Calculated properties

ordered Cs$_{1.5}$Rb$_{0.5}$CuAs$_{0.5}$P$_{0.5}$ (Pm); r2SCAN+D3(BJ) (remark: doubtful: it includes the strain energy of another functional's geometry); enthalpy of mixing ΔH$_{mix}$ from the Pm end members Cs$_3$RbCu$_2$As$_2$ and Cs$_3$RbCu$_2$P$_2$: -2.880 meV atom⁻¹